r²SCAN+SOC predicts that electrons in Cs2(N3)Br (P4/mbm) has a Seebeck coefficient at 300 K (doping 1e+18 per cm³) of -454 μV/K, a Seebeck coefficient at 300 K (doping 1e+19 per cm³) of -260 μV/K, a Seebeck coefficient at 300 K (doping 1e+20 per cm³) of -97 μV/K and a Seebeck coefficient at 300 K (doping 1e+21 per cm³) of -41 μV/K. HSE06+SOC gives electron carriers in Ga1 La1 O3 (I4/mcm) a Seebeck coefficient at 300 K (doping 1e+18 per cm³) of -415 μV/K, a Seebeck coefficient at 300 K (doping 1e+19 per cm³) of -226 μV/K and a Seebeck coefficient at 300 K (doping 1e+20 per cm³) of -78 μV/K. r²SCAN+SOC predicts that electron carriers in As5 La3 Ti1 (P6_3/mcm) (remark: The undoped crystal's own electrons and holes change the coefficient by 10 μV/K or more up to 10²¹ per cm³ at 300 K, up to 10²¹ at 600 K and up to 10²¹ at 900 K, and the second set's often at heavier doping and lower temperature too. Those values, of which some even have their sign reversed, hang on the overlap, and on giving electrons and holes the same relaxation time. r2SCAN can close a real gap. HSE06 gives these bands no gap) has a Seebeck coefficient at 300 K (doping 1e+18 per cm³) of 14 μV/K, a Seebeck coefficient at 300 K (doping 1e+19 per cm³) of 14 μV/K, a Seebeck coefficient at 300 K (doping 1e+20 per cm³) of 14 μV/K and a Seebeck coefficient at 300 K (doping 1e+21 per cm³) of 14 μV/K. HSE06+SOC predicts that hole-type charge carriers in Li7 O6 Ta1 (R3) has a Seebeck coefficient at 300 K (doping 1e+18 per cm³) of 586 μV/K, a Seebeck coefficient at 300 K (doping 1e+19 per cm³) of 389 μV/K, a Seebeck coefficient at 300 K (doping 1e+20 per cm³) of 203 μV/K and a Seebeck coefficient at 300 K (doping 1e+21 per cm³) of 82 μV/K.